| compound | symmetry | measured | theory | result |
|---|---|---|---|---|
| cubic perovskite AgTaO3 | - | - | r²SCAN | G-modulus 102 GPa; Young's modulus E 266 GPa |
| Sc4RhAl12 | Im-3m | - | r²SCAN | G-modulus 68.1 GPa; Young's modulus E 166 GPa; ν 0.22; D_calc 3.45 g/cm³; B 99.2 GPa; Ranganathan–Ostoja-Starzewski anisotropy index 0.00 |
| SiTe2 | P21/c | - | r2SCAN+rVV10 | G-modulus 8 GPa; Young's modulus E 20 GPa |
| Sr5CrN5 | C2/m | - | r2SCAN+rVV10 | G-modulus 28 GPa; Young's modulus E 70 GPa |
| La2AuGaTe5 | Cmc21 | - | r2SCAN+rVV10 | G-modulus 21.9 GPa; Young's modulus E 56.4 GPa; ν 0.29; D_calc 7.06 g/cm³; B 41.7 GPa; Ranganathan–Ostoja-Starzewski anisotropy index 0.47 |
| Zn2TiON2 | No. 36 | - | r²SCAN | G-modulus 51 GPa; Young's modulus E 135 GPa |
| Ca5Sb2Te2 | No. 64 | - | r2SCAN+rVV10 | G-modulus 24.5 GPa; Young's modulus E 60.9 GPa; ν 0.24; D_calc 4.15 g/cm³; B 39.1 GPa; Ranganathan–Ostoja-Starzewski anisotropy index 0.39 |
| Ba3Cr2NbO9 | P-3m1 | - | r2SCAN+U | G-modulus 107 GPa; Young's modulus E 266 GPa; ν 0.24; D_calc 6.55 g/cm³; B 172 GPa; Ranganathan–Ostoja-Starzewski anisotropy index 0.13 |
| CoNi2Sn4 | No. 166 | - | r²SCAN | G-modulus 49.3 GPa; Young's modulus E 127 GPa; ν 0.29; D_calc 8.40 g/cm³; B 101 GPa; Ranganathan–Ostoja-Starzewski anisotropy index 0.24 |
| Ag3NbS4 | No. 31 | - | r²SCAN | G-modulus 9.5 GPa; Young's modulus E 26.8 GPa; ν 0.42; D_calc 4.83 g/cm³; B 51.2 GPa; Ranganathan–Ostoja-Starzewski anisotropy index 0.35 |
| Gd2TiO5 | Pnma | - | r²SCAN | G-modulus 66 GPa; Young's modulus E 172 GPa |
| Ni5SbTe2 | I4/mmm | - | PBEsol | G-modulus 33 GPa; Young's modulus E 81 GPa |
| ordered CuIn0.5Ga0.5O2 | No. 164 | - | r²SCAN | G-modulus 46.8 GPa; Young's modulus E 127 GPa; ν 0.36; D_calc 6.36 g/cm³; B 143 GPa; Ranganathan–Ostoja-Starzewski anisotropy index 2.2 |
| B2 TiNi | - | Young's modulus = 83 GPa (austenite, approximate value), Poisson's ratio = 0.33 (austenite, typical value for wire), density = 6.45 g/cm³ (austenite), bulk modulus = 140 GPa (B2); TiNi (phase not stated): shear modulus = 27 GPa (parent (austenite) phase) | r²SCAN | G-modulus 34.5 GPa; Young's modulus E 97.2 GPa; ν 0.41; D_calc 6.63 g/cm³; B 175 GPa; Ranganathan–Ostoja-Starzewski anisotropy index 0.77 |
| 1T-HfSe2 | No. 164 | - | r2SCAN+D4 | G-modulus 22 GPa; Young's modulus E 53 GPa |
| TlSn2Se3 | No. 164 | - | r2SCAN+rVV10 | G-modulus 16 GPa; Young's modulus E 44 GPa |